According to r2SCAN, Ba2Au5Zn5 (Amm2) has an E_hull of 0.0 meV per atom, a cohesive energy of 2.92 eV per atom, a Fermi-level density of states of 0.41 per eV per atom, a γ_band of 11.5 mJ/(mol K²), a calculated density of 10.39 g/cc and a ΔHf (incl. SOC) of -0.543 eV per atom.
According to r2SCAN, Eu₃N₂Cl (P6₃/mmc) has an E_hull of 0.0 meV per atom, a cohesive energy of 4.52 eV per atom, a Fermi-level density of states of 1.38 per eV per atom, a γ_band of 19.50 mJ/(mol K²) and a calculated density of 7.41 g/cc.
At the r2SCAN level, Ca3Ag3Al8 (Immm) shows an E_hull of 30 meV per atom, a cohesive energy of 3.40 eV per atom, a Fermi-level density of states of 0.26 per eV per atom, a γ_band of 8.7 mJ/(mol K²) and a calculated density of 3.88 g/cc.
According to r2SCAN, NbMnFeSn (F-43m) has an E_hull of 110 meV per atom, a cohesive energy of 4.40 eV per atom, a Fermi-level density of states of 0.38 per eV per atom, a γ_band of 3.56 mJ/(mol K²), a calculated density of 8.64 g/cc and a ΔHf (incl. SOC) of -0.003 eV per atom.
According to r2SCAN+rVV10, AuTe₂Br (Cm) has an E_hull of 18 meV per atom, a cohesive energy of 2.78 eV per atom, a Fermi-level density of states of 0.07 per eV per atom, a γ_band of 0.64 mJ/(mol K²), a calculated density of 7.41 g/cc and a ΔHf (incl. SOC) of -0.203 eV per atom.
At the r2SCAN level, TiFePt₂ (P4/mmm) shows an E_hull of 14 meV per atom, a cohesive energy of 5.94 eV per atom, a Fermi-level density of states of 0.37 per eV per atom, a γ_band of 3.48 mJ/(mol K²), a calculated density of 14.28 g/cc and a ΔHf (incl. SOC) of -0.750 eV per atom.
At the r2SCAN level, Ca2Ir3 (Immm) shows an E_hull of 54 meV per atom, a cohesive energy of 5.56 eV per atom, a Fermi-level density of states of 0.43 per eV per atom, a γ_band of 5.10 mJ/(mol K²), a calculated density of 10.62 g/cc and a ΔHf (incl. SOC) of -0.450 eV per atom.
At the r2SCAN level, LaPd6P4 (P-6m2) shows an E_hull of 125 meV per atom, a cohesive energy of 4.49 eV per atom, a Fermi-level density of states of 0.41 per eV per atom, a γ_band of 10.7 mJ/(mol K²) and a calculated density of 8.56 g/cc.